According to r2SCAN meta-GGA, a-Fe72Si18P10 (at.%) (remark: a learned potential made the glass) has a mass density of 6.832 g/cc, an average coordination number Z of 12.165, a mean bond distance of 2.553 Å and a formation energy per atom (E_form) of -0.131 eV per atom. At the r2SCAN+rVV10 level, Ge5Na2Ni3(101) (space group Ibam) (spin polarisation off) shows a surface energy γ of 0.98 J m-2. According to r2SCAN+U, KFePdO4 (space group P2/m) has a largest sphere-integrated spin magnetisation of 4.02 Bohr magnetons. At the r2SCAN+rVV10 level, ClIO (space group P2_1/c) shows a formation energy relative to the convex hull of 80 meV per atom, a cohesive energy (E_coh) of 2.09 eV per atom, a ρ of 4.10 g/cc and a ΔHf (incl. SOC) of -0.218 eV per atom.